DFT results

monoclinic SrPb(OH)₂Br₂ (Cm, #8) by r²SCAN => elastic stiffness C44 13.0 GPa, elastic stiffness C55 13.7 GPa, elastic stiffness C66 10.2 GPa, elastic stiffness C15 -7.2 GPa, elastic stiffness C25 -2.9 GPa, elastic stiffness C35 -3.1 GPa
Bi6SnTe10 (R-3m) by r2SCAN+rVV10 => elastic stiffness C11 71.6 GPa, elastic stiffness C12 18.8 GPa, elastic stiffness C13 19.8 GPa, elastic stiffness C33 34.7 GPa, elastic stiffness C44 22.1 GPa, elastic stiffness C14 -11.4 GPa
orthorhombic FeCo₂Sn₃ (Pmma, #51) by r²SCAN => elastic stiffness C44 49.1 GPa, elastic stiffness C55 32.7 GPa, elastic stiffness C66 58.5 GPa
TaIrPd2 (Amm2) by r²SCAN => elastic stiffness C44 128 GPa, elastic stiffness C55 71.3 GPa, elastic stiffness C66 92.5 GPa
tetragonal SrSe₃ (P4̄2₁m, #113) by r2SCAN+rVV10 and r2SCAN => elastic stiffness C11 70.6 GPa, elastic stiffness C12 41.0 GPa, elastic stiffness C13 18.6 GPa, elastic stiffness C33 73.6 GPa, elastic stiffness C44 23.6 GPa, elastic stiffness C66 41.9 GPa
hexagonal RhIrZn₄Si₂ (P6̄m2, #187) by r²SCAN => elastic stiffness C11 299 GPa, elastic stiffness C12 178 GPa, elastic stiffness C13 60.6 GPa, elastic stiffness C33 263 GPa, elastic stiffness C44 57.0 GPa
orthorhombic Y₂ScRh (Imm2, #44) by r²SCAN => elastic stiffness C11 131 GPa, elastic stiffness C12 30.0 GPa, elastic stiffness C13 53.7 GPa, elastic stiffness C22 97.7 GPa, elastic stiffness C23 35.6 GPa, elastic stiffness C33 97.2 GPa
orthorhombic Rb₂AgVS₄ (Fddd, #70) by r2SCAN+rVV10 => elastic stiffness C11 66.7 GPa, elastic stiffness C12 14.9 GPa, elastic stiffness C13 9.6 GPa, elastic stiffness C22 30.3 GPa, elastic stiffness C23 12.7 GPa, elastic stiffness C33 31.6 GPa
monoclinic Ga₂Ge₂O₇ (C2/m, #12) by r²SCAN => elastic stiffness C44 72.4 GPa, elastic stiffness C55 59.4 GPa, elastic stiffness C66 62.5 GPa, elastic stiffness C15 42.4 GPa, elastic stiffness C25 -4.4 GPa, elastic stiffness C35 -21.6 GPa
monoclinic Y₄CoZn (C2/c, #15) by r²SCAN => elastic stiffness C11 79.6 GPa, elastic stiffness C12 34.5 GPa, elastic stiffness C13 37.7 GPa, elastic stiffness C22 84.7 GPa, elastic stiffness C23 31.6 GPa, elastic stiffness C33 74.4 GPa
monoclinic AgCuSe (Cm, #8) by r2SCAN+rVV10 => elastic stiffness C44 6.6 GPa, elastic stiffness C55 15.9 GPa, elastic stiffness C66 17.6 GPa, elastic stiffness C15 -1.9 GPa, elastic stiffness C25 -7.7 GPa, elastic stiffness C35 1.5 GPa
Ba2Zn2ClF7 (P21/m) by r²SCAN => elastic stiffness C44 38.8 GPa, elastic stiffness C55 24.1 GPa, elastic stiffness C66 23.5 GPa, elastic stiffness C15 5.5 GPa, elastic stiffness C25 -1.7 GPa, elastic stiffness C35 -9.3 GPa
tetragonal Y₅BTe₄ (I4, #79) by r2SCAN+rVV10 => elastic stiffness C16 -10.5 GPa
orthorhombic CuInZrTe₂S (Cmcm, #63) by r²SCAN => elastic stiffness C11 81.3 GPa, elastic stiffness C12 20.5 GPa, elastic stiffness C13 15.6 GPa, elastic stiffness C22 51.6 GPa, elastic stiffness C23 14.2 GPa, elastic stiffness C33 113 GPa
tetragonal CaRuRhGe₂ (I4̄m2, #119) by r²SCAN => elastic stiffness C11 205 GPa, elastic stiffness C12 82.1 GPa, elastic stiffness C13 74.3 GPa, elastic stiffness C33 159 GPa, elastic stiffness C44 52.3 GPa, elastic stiffness C66 90.0 GPa
monoclinic La₅Ir₂O₁₂ (C2/m, #12) by r²SCAN => elastic stiffness C46 3.8 GPa
monoclinic HfTa₂Te₆ (C2/m, #12) by r2SCAN+rVV10 => elastic stiffness C11 39.8 GPa, elastic stiffness C12 15.5 GPa, elastic stiffness C13 17.0 GPa, elastic stiffness C22 87.1 GPa, elastic stiffness C33 81.2 GPa
double perovskite Nd₂NiMnO₆ by r2SCAN+U => elastic stiffness C44 99.7 GPa, elastic stiffness C55 90.5 GPa, elastic stiffness C66 94.9 GPa, elastic stiffness C15 1.6 GPa, elastic stiffness C25 -7.3 GPa, elastic stiffness C35 6.8 GPa
BiCuZrS4 (Imma) by r²SCAN => elastic stiffness C11 123 GPa, elastic stiffness C12 42.0 GPa, elastic stiffness C13 48.2 GPa, elastic stiffness C22 101 GPa, elastic stiffness C23 56.9 GPa, elastic stiffness C33 120 GPa
orthorhombic CoRhGe₂ (Pmc2₁, #26) by r²SCAN => elastic stiffness C44 118 GPa, elastic stiffness C55 113 GPa, elastic stiffness C66 96.9 GPa
monoclinic Au₂In₂Se₃S (C2, #5) by r2SCAN+rVV10 and r2SCAN => elastic stiffness C46 8.6 GPa
hexagonal Zr₆CoSe₂ (P6̄2m, #189) by r²SCAN => elastic stiffness C11 216 GPa, elastic stiffness C12 84.6 GPa, elastic stiffness C13 83.9 GPa, elastic stiffness C33 217 GPa, elastic stiffness C44 78.8 GPa
Sc4TiRh5 (P4/mmm) by r²SCAN => elastic stiffness C11 219 GPa, elastic stiffness C12 126 GPa, elastic stiffness C13 128 GPa, elastic stiffness C33 195 GPa, elastic stiffness C44 57.7 GPa, elastic stiffness C66 57.9 GPa
Sr3Ca2Si2N6 (C2/c) by r²SCAN => elastic stiffness C46 -8.7 GPa
tetragonal UOCl₄ (I4/m, #87) by r2SCAN+rVV10 => elastic stiffness C11 14.6 GPa, elastic stiffness C12 9.6 GPa, elastic stiffness C13 7.9 GPa, elastic stiffness C33 201 GPa, elastic stiffness C44 9.9 GPa, elastic stiffness C66 9.8 GPa
orthorhombic Sn₂Te₃ (Pnma, #62) by r2SCAN+rVV10 => elastic stiffness C11 24.4 GPa, elastic stiffness C12 19.5 GPa, elastic stiffness C13 10.3 GPa, elastic stiffness C22 74.8 GPa, elastic stiffness C23 13.4 GPa, elastic stiffness C33 29.7 GPa
Zr2FePdBi2 (I-42d) by r²SCAN => elastic stiffness C11 206 GPa, elastic stiffness C12 84.8 GPa, elastic stiffness C13 79.5 GPa, elastic stiffness C33 216 GPa, elastic stiffness C44 50.9 GPa, elastic stiffness C66 40.5 GPa
Eu5Pt2 (C2/c) by r²SCAN => elastic stiffness C11 52.3 GPa, elastic stiffness C12 23.3 GPa, elastic stiffness C13 28.1 GPa, elastic stiffness C22 48.5 GPa, elastic stiffness C23 29.3 GPa, elastic stiffness C33 61.6 GPa
rhombohedral NiMoF₆ (R3̄, #148) by r2SCAN+U => elastic stiffness C15 1.6 GPa
monoclinic TiNi₄Ir (C2/m, #12) by r²SCAN => elastic stiffness C11 377 GPa, elastic stiffness C12 181 GPa, elastic stiffness C13 138 GPa, elastic stiffness C22 376 GPa, elastic stiffness C23 143 GPa, elastic stiffness C33 426 GPa
rhombohedral Sc₂PdAl₃ (R3̄m, #166) by r²SCAN => elastic stiffness C11 201 GPa, elastic stiffness C12 58.7 GPa, elastic stiffness C13 61.1 GPa, elastic stiffness C33 226 GPa, elastic stiffness C44 68.1 GPa, elastic stiffness C14 2.7 GPa
monoclinic MgCrF₄ (C2/c, #15) by r2SCAN+U => elastic stiffness C46 0.0 GPa